Calculated properties

DFT (LDA) gives cubic SrHfO₃ a cell volume of 67.14 Å³ and a number of atoms in the cell of 5.